| Compound | Symmetry | Functional | Remark | Total spin moment per formula unit [μB] |
|---|---|---|---|---|
| orthorhombic Ba₅MoCr₄O₁₅ | Amm2 | r2SCAN | another spin order may be lower | 4.52 |
| orthorhombic Lu₃Co₂Al₃ | Cmcm | r2SCAN | - | 0.00 |
| monoclinic Mn₂AuTe₆ | P2₁/c | r2SCAN | - | 0.08 |
| monoclinic Li₂MgSnTe₄ | Pc | r2SCAN+rVV10 | - | 0.00 |